DFT results

| Crystal | Symmetry | Functional | Result |
|---|---|---|---|
| PdTi2Ge2 | P4/mbm, #127 | r2SCAN meta-GGA | unit cell volume (10 atoms) 157.4 Å³; volume per atom 15.74 Å³ |
| ZnInAsSe | Pmn21, #31 | r2SCAN meta-GGA | unit cell volume 204.9 Å³; number of atoms in the cell 8 |
| NiSi4 | P-3m1, #164 | r2SCAN meta-GGA | unit cell volume 85.60 Å³; number of atoms in the cell 5 |
| BaMgBiH | P4/nmm, #129 | r2SCAN meta-GGA | unit cell volume 213.9 Å³; number of atoms in the cell 8; volume per atom 26.73 Å³ |
| V4AlMo3 | Fmmm | SevenNet-0 (machine-learned potential) | unit cell volume (Z = 4) 471.7 Å³ |
| YbNiC2 | Amm2 | r2SCAN meta-GGA | unit cell volume (8 atoms) 95.36 Å³ |
| Ti2Mo2CN3 | Imm2, #44 | r2SCAN meta-GGA | unit cell volume (16 atoms) 160.7 Å³ |
| CsPbClF2 | P4mm, #99 | DFT (PBEsol) | unit cell volume (Z = 1) 135.5 Å³ |